Simulation summary

formula; system; theory; ZPL position for hole capture by a center of charge 0 [eV]; Franck-Condon shift d_FC for capture of a hole by a center of charge 0 [eV]; average vibrational quantum for hole capture by a center of charge 0 [meV]; classical barrier for nonradiative hole capture in charge state 0 [eV]; luminescence band maximum for radiative capture of a hole by the defect with charge 0 [eV]; full width at half maximum of the emission band at 300 K for hole capture at charge 0 [eV]
high-temperature Y(BH4)3; point defect V_H; r2SCAN with HSE06 band edges; 3.84; 1.99; 64; 0.43; 1.85; 0.91